PtMg (Pm-3m) by PET-OMat-S (machine-learned potential) -> unit cell volume 31.73 Å³, number of formula units Z 1, volume per atom 15.86 Å³
Ga2In2BNP4 (Cm) by PET-OMAD-S (machine-learned potential) -> unit cell volume 358.7 Å³, number of formula units Z 2
RbKCaPbO4 (P2/m) by PBEsol -> cell volume V (8 atoms) 129.8 Å³
FeMgNaAs2 (P3m1) by r2SCAN -> cell volume V (5 atoms) 110.3 Å³
Cu6PdNi2 (P-6m2) by r2SCAN -> unit cell volume (Z = 1) 106.6 Å³
TlRbSe (R3m) by LDA -> cell volume (hexagonal axes, Z = 3) 308.6 Å³, volume per atom 34.29 Å³
CuPbTlBr4 (P21/m) by r2SCAN+rVV10 -> unit cell volume (Z = 2) 411.9 Å³
In2Cu2Zn2TiZr (P-4m2) by SevenNet-0 (machine-learned potential) (remark: doubtful: it relaxed to a cell whose proportions differ from the given one's by over 8%) -> volume of the conventional unit cell 134.2 Å³, number of formula units Z 1
SnZn6O7 (Imm2) by PBE -> conventional cell volume 371.1 Å³, number of atoms in the cell 28
TiPbO3 (C2/m) by HSE06 -> unit-cell volume (20 atoms) 285.0 Å³
Ni2InGa (P63/mmc) by r2SCAN -> cell volume (8 atoms) 113.8 Å³
Hg2Mg2S3Se (R3m) by PET-OMat-S (machine-learned potential) -> unit-cell volume (hexagonal axes, 24 atoms) 620.2 Å³
InNi4La2Ge3 (P-4m2) by r2SCAN -> cell volume V (Z = 1) 178.3 Å³
Tl2ClBr (P4mm) by PBE -> unit-cell volume 375.2 Å³, number of formula units Z 3
ZnWN2 (P63mc) by HSE06 -> unit-cell volume (Z = 2) 83.52 Å³
Mn2SiB2 (Cmmm) by r2SCAN -> unit cell volume 90.90 Å³, number of formula units Z 2
Y4CuIn (P21/m) by PET-MAD-S 1.6 (machine-learned potential) -> unit-cell volume 323.9 Å³, number of atoms in the cell 12
SiO2 (P6322) by non-SCC DFTB (tight binding) -> unit-cell volume 176.8 Å³, number of formula units Z 4
MnBaF6 (R-3m) by r2SCAN+U -> unit cell volume (hexagonal axes) 330.7 Å³, number of atoms in the cell 24, volume per atom 13.78 Å³
WB2 (R-3m) by r2SCAN -> unit cell volume (hexagonal axes, 18 atoms) 164.2 Å³
C4H10N4O6 (P21/c) by r2SCAN+rVV10 -> cell volume V (Z = 2) 401.8 Å³
CoSe (P63/mmc) by PBEsol -> unit cell volume 55.98 Å³, number of formula units Z 2
Pb2Sb2S3Po2 (P-3m1) by LDA -> unit cell volume (9 atoms) 247.6 Å³, volume per atom 27.52 Å³
Zr3PtS8 (R-3m) by PBE -> volume of the unit cell (hexagonal axes, 36 atoms) 819.0 Å³, volume per atom 22.75 Å³